{"compound": "Hf2Te3", "space_group": "R3m", "method": "r²SCAN+rVV10", "magnetic moment [μB per formula unit]": 0.00}
{"compound": "copper iron selenide", "space_group": "#115", "method": "r²SCAN-L", "remark": "not the ground state", "magnetic moment [μB per formula unit]": 3.98}
{"compound": "V3Sb2S6", "space_group": "#193", "method": "DFT-r2SCAN", "magnetic moment [μB per formula unit]": 0.00}
{"compound": "Mn2CuAl3", "space_group": "#123", "method": "DFT-r2SCAN", "magnetic moment [μB per formula unit]": 0.00}
{"compound": "Ti4In3B2", "space_group": "#12", "method": "DFT-r2SCAN", "remark": "the magnetic order is undecided", "magnetic moment [μB per formula unit]": 0.00}
{"compound": "Mo3Se2Br2", "space_group": "#2", "method": "r²SCAN+rVV10", "magnetic moment [μB per formula unit]": 0.00}
{"compound": "La2MnN3", "space_group": "Immm", "method": "DFT-r2SCAN", "magnetic moment [μB per formula unit]": 0.00}
{"compound": "Ga3Sb(NO2)4(NO3)16", "space_group": "#82", "method": "HSE06+D3", "magnetic moment [μB per formula unit]": 0.00}
{"compound": "MnFeCo4Si2", "space_group": "#123", "method": "DFT-r2SCAN", "magnetic moment [μB per formula unit]": 11.00}
{"compound": "ScIn2O2", "space_group": "R-3m", "method": "DFT-r2SCAN", "magnetic moment [μB per formula unit]": 0.00}
{"compound": "Y5Ni2Pb", "space_group": "#63", "method": "DFT-r2SCAN", "remark": "the magnetic order is undecided", "magnetic moment [μB per formula unit]": 0.51}
{"compound": "LiCa2Fe2", "space_group": "#15", "method": "DFT-PBE", "remark": "another spin order may be lower", "magnetic moment [μB per formula unit]": 4.53}